Calculated properties

1. Na2NbOF5 [Cm]: r2SCAN + spin-orbit coupling valence-band spin splitting Δ_v 0.00 meV, spin splitting Δ_CB 0.00 meV
2. hexagonal Ru2Cr2Ba6Na2O17 [P63/mmc, #194]: r2SCAN shifted to the HSE06 gap real part of the refractive index at 589 nm with the electric field perpendicular to c 2.10, refractive index n in the crystallographic c direction at λ = 589 nm 2.24
3. orthorhombic InNb6Si [Pmna, #53]: anisotropic Eliashberg theory in r2SCAN anisotropic Eliashberg T_c (r2SCAN) 19.9 K
4. tetragonal RuCrTi2 [P4/mmm, #123]: DFT-r2SCAN reflectance at 450 nm 57 %, reflectance at 550 nm 56 %, reflectance at 633 nm 54 %, reflectance at 650 nm 53 %
5. monoclinic YbH6P3O6 [C2/m, #12]: r2SCAN+rVV10 abs(m_spin) on Yb (SOC) 0.87 μ_B, total spin magnetic moment with spin-orbit coupling 0.92 μB per formula unit
6. tetragonal Ti2HfScSb2 [I4mm, #107]: DFT-r2SCAN shear modulus μ 52.7 GPa, elastic modulus (E) 136 GPa, Poisson's ratio ν 0.29, volumetric mass density 7.56 g/cm³, bulk modulus 107 GPa, universal anisotropy 1.1
7. trigonal Ta2CdBa3O9 [P-3m1, #164], free carriers (electrons): HSE06 + spin-orbit coupling (S²σ/τ)_max at T = 300 K subject to abs(S) ≥ 100 μV/K 5.3 ×10¹⁰ W/(m K² s)
8. rhombohedral Re6Se7I4 [R3c, #161], missing selenium atom, 18b (0.07, 0.37, 0.17): r2SCAN+rVV10 with HSE06 band edges number of unpaired electrons (q = +1) 1, number of unpaired electrons (q = 0) 0.00, number of unpaired electrons (q = -1) 1